Calculated properties

| formula | symmetry | system | theory | remark | result | experimental value |
|---|---|---|---|---|---|---|
| orthorhombic TiAl3Cu12 | Fmm2, no. 42 | uniaxial [100] strain of -0.5% | PET-OMAD-S (machine-learned potential) | - | energy relative to the unstrained cell 0.202 meV/atom; uniaxial stress, positive in tension -1.060 GPa | - |
| trigonal Ba2ZnCoO2Te2 | P3m1, no. 156 | - | r²SCAN+rVV10 | - | energy of formation -1.73 eV/atom | - |
| tetragonal BaLa2Mn2O7 | I4/mmm, no. 139 | Ba_La^{×}, 24-site supercell | DFT (r2SCAN) | - | mean outward shift of the defect site's first shell of neighbours 0.078 Å; largest shift of a host atom 0.285 Å | - |
| orthorhombic SRO (SrRuO3) | Pnma, no. 62 | T = 300 K | DFT (r2SCAN) | - | cubic forces at classical thermal displacements percent of harmonic 17; four phonon percent of heat carrying phonons scattering 12; tunnelling percent of conductivity 10 | - |
| rhombohedral La8Bi3SbTe4 | R-3m, no. 166 | - | r²SCAN+rVV10 | - | plasma frequency 3.56 eV; rms Fermi velocity 6.14 ×10⁵ m/s; resistivity times mean free path 24.8 ×10⁻¹⁶ Ω m²; lowest plasma frequency 3.49 eV; highest plasma frequency 3.68 eV; resistivity times mean free path along best axis 23.4 ×10⁻¹⁶ Ω m² | - |
| tetragonal Ti2Mn | I4/mmm, no. 139 | - | r²SCAN with spin–orbit coupling | - | spin magnetisation 0.30 T | - |
| monoclinic Ga5As4Sb | Cm, no. 8 | - | DFT (r2SCAN) | - | theoretical smallest direct gap 0.605 eV | - |
| margarite-2M1 (CaAl4Si2O10(OH)2) | - | - | DFT (r2SCAN) | - | shear modulus 63.7 GPa; Young's modulus 160 GPa; Poisson ratio 0.26; density 3.08 g/cm³; hydrostatic bulk modulus 110 GPa; universal anisotropy index 0.24 | density 3 g/cm³ (margarite) |
| calcium/InGaAs2(110) interface | - | - | DFT (r2SCAN) | - | interface energy -3.30 J/m² | - |
| monoclinic RhCuAl4 | C2/m, no. 12 | - | DFT (LDA) | - | volume 13.7 Å³/atom | - |
| orthorhombic Fe3Ni3Ga2 | Pmmm, no. 47 | - | DFT (r2SCAN) | - | states at the Fermi level 0.44 per eV per atom | - |
| trigonal Rb3NaRu2O8 | P-3m1, no. 164 | - | DFT (r2SCAN) | - | energy of formation -1.48 eV/atom | - |
| triclinic Cu7V6O19 | P-1, no. 2 | - | r²SCAN+U shifted to the HSE06 gap | - | refractive index at long wavelengths 3.15; electronic permittivity 9.94; refractive index at 589 nm 4.16; birefringence at long wavelengths 0.265; birefringence at 589 nm 0.742; onset of direct absorption at 1 per μm 1.72 eV | - |
| Cu2SO4 | Fddd | holes | r²SCAN with spin–orbit coupling | - | Seebeck coefficient at 300 K (doping 1e+18 per cm³) 746 μV/K; Seebeck coefficient at 300 K (doping 1e+19 per cm³) 547 μV/K; Seebeck coefficient at 300 K (doping 1e+20 per cm³) 350 μV/K; Seebeck coefficient at 300 K (doping 1e+21 per cm³) 157 μV/K | - |
| monoclinic NbMoTe4 | Pm, no. 6 | - | r²SCAN+rVV10 | - | quadrupole coupling size (Mo) 3.52 MHz; highest NQR line (Mo) 1.05 MHz | - |
| triclinic Pd3Pt2Au2 | P-1, no. 2 | - | DFT (r2SCAN) | - | volume 15.7 Å³/atom | - |
| monoclinic Ca2MoO5 | C2, no. 5 | P = 9 GPa | DFT (PBEsol) | - | volume 13.4 Å³/atom | - |
| monoclinic K3Cd2SbO6 | C2/m, no. 12 | F_O, most favourable growth environment for this defect, position 4i, (x, y, z) = (0.27, 0, 0.69) | r²SCAN with HSE06 band edges | further charges may be stable | formation energy with Fermi level in mid gap 0.13 eV | - |
| delafossite NdCuO2 | - | - | DFT (r2SCAN) | - | shear modulus 28.7 GPa; Young's modulus 79.6 GPa; Poisson ratio 0.39; density 5.78 g/cm³; hydrostatic bulk modulus 115 GPa; universal anisotropy index 4.2 | - |
| LiInCu4 | F-43m | - | DFT (PBEsol) | - | lowest optical phonon at the zone centre (negative if imaginary) 86.55 cm⁻¹ | - |
| orthorhombic Ba6Au5As | Immm, no. 71 | - | DFT (r2SCAN) | - | states at Fermi level with spin-orbit coupling 0.69 per eV per atom | - |
| cubic MnNiBi | F-43m, no. 216 | - | DFT (r2SCAN) | - | volume 18.5 Å³/atom | - |
| amorphous Si0.4N0.4O0.2 | - | V_O, site-averaged | hybrid DFT (HSE06) | this method missed its lab check in oxides; a learned potential made the glass | vertical level above valence band (charge +2 to +1) 2.98 eV; vertical level below conduction band (charge +2 to +1) 1.67 eV; vertical level above valence band (charge +1 to 0) 2.71 eV; vertical level below conduction band (charge +1 to 0) 1.98 eV | - |
| monoclinic In3AlSb4 | Pm, no. 6 | - | DFT (PBEsol) | - | lowest optical phonon at the zone centre (negative if imaginary) 28.51 cm⁻¹ | - |
| monolayer antimonene on Nb(110) | - | - | r²SCAN+rVV10 with HSE06 band edges | this method failed a lab check: a barrier's change between two contacts, against spectra | electron barrier 0.767 eV; hole barrier 0.702 eV | - |
| Nb6Mn3O11 | P-3m1 | - | r²SCAN+rVV10 | not the ground state | largest spin moment on one atom 4.350 μB | - |
| rhombohedral strontium cyanate (SrC2O2N2) | R3c, no. 161 | - | DFT (r2SCAN) | - | mean Bader charge (Sr) 1.69 e; mean Bader charge (C) 1.85 e; mean Bader charge (O) -1.34 e; mean Bader charge (N) -1.36 e | - |
| tetragonal cesium monouranate (Cs2UO4) | I4/mmm, no. 139 | mobile holes (h⁺) | r²SCAN with spin–orbit coupling | - | Seebeck coefficient at 600 K (doping 1e+18 per cm³) 646 μV/K; Seebeck coefficient at 600 K (doping 1e+19 per cm³) 448 μV/K; Seebeck coefficient at 600 K (doping 1e+20 per cm³) 257 μV/K; Seebeck coefficient at 600 K (doping 1e+21 per cm³) 111 μV/K | - |
| orthorhombic V6Mo3MnCr2 | Cmmm, no. 65 | +2.4% uniaxial deformation along [010], cell otherwise fixed | DFT (PBEsol) | - | density of states within about 0.4 eV of the Fermi level 0.796 states/eV per atom; energy relative to the unstrained cell 7.525 meV/atom; uniaxial stress, positive in tension 7.517 GPa | - |
| monetite (calcium hydrogen phosphate) | P1, no. 1 | mobile holes (h⁺) | HSE06 with spin–orbit coupling | The holes are so heavy that they may hop rather than move in bands, which the calculation assumes | highest power factor over relaxation time (300 K) 3.7 ×10¹⁰ W/(m K² s); highest power factor over relaxation time (600 K) 3.1 ×10¹⁰ W/(m K² s); highest power factor over relaxation time (900 K) 3.4 ×10¹⁰ W/(m K² s) | - |
| SrAg5F8 | I-4m2 | - | DFT (r2SCAN) | - | field gradient Vzz (Sr) 6.75 ×10²¹ V/m²; field gradient's asymmetry (Sr) 0.00; quadrupole coupling size (Sr) 49.8 MHz; highest NQR line (Sr) 8.29 MHz | - |
| tetragonal Na2HgO2 | I4/mmm, no. 139 | uniaxial [100] strain of -0.5% | GLLB-SC | - | theoretical band gap 4.01 eV | - |